DFT results

Formula	Symmetry	Method	Result
intermetallic V3Cr2Au	P4/mmm	DFT (r2SCAN)	Curie temperature 1510 K; mean field temperature 2260 K; Curie Weiss temperature -3710 K; magnon bandwidth 762 meV
MgNi2O4 (magnesium nickel oxide)	I4_1/a	r²SCAN+U	Curie temperature 45 K; mean field temperature 53 K; Curie Weiss temperature 53 K; magnon bandwidth 42 meV; spin wave stiffness 98 meV Å²; exchange stiffness 1.1 pJ/m
CeMn2UO8 (cerium manganese uranium oxide)	I-4	r²SCAN+U	Curie temperature 54 K; mean field temperature 64 K; Curie Weiss temperature 64 K; magnon bandwidth 13 meV; spin wave stiffness 50 meV Å²; exchange stiffness 1.1 pJ/m
Hg3MoTe2F6	C2/m	r²SCAN+U+rVV10	Curie temperature 0.66 K; mean field temperature 0.97 K; Curie Weiss temperature 0.97 K; magnon bandwidth 0.56 meV
V2OF5	P1	r²SCAN+U	Curie temperature 35 K; mean field temperature 217 K; Curie Weiss temperature 173 K; magnon bandwidth 169 meV
Cs3MoBr7 (cesium molybdenum bromide)	Cm	r²SCAN+U+rVV10	Curie temperature 11 K; mean field temperature 27 K; Curie Weiss temperature 27 K; magnon bandwidth 14 meV
KYVBr6 (potassium yttrium vanadium bromide)	P-31c	r²SCAN+U+rVV10	Curie temperature 1.2 K; mean field temperature 1.7 K; Curie Weiss temperature 1.7 K; magnon bandwidth 0.44 meV; spin wave stiffness 2.0 meV Å²; exchange stiffness 0.01 pJ/m
Na3MoF6	P21/c	r²SCAN+U	Curie temperature 0.69 K; mean field temperature 0.88 K; Curie Weiss temperature 0.88 K; magnon bandwidth 0.22 meV; spin wave stiffness 0.80 meV Å²; exchange stiffness 0.01 pJ/m
LiTiSi2O6	C2/c	r²SCAN+U	Curie temperature 2.4 K; mean field temperature 4.4 K; Curie Weiss temperature 4.4 K; magnon bandwidth 4.5 meV; spin wave stiffness 5.4 meV Å²; exchange stiffness 0.02 pJ/m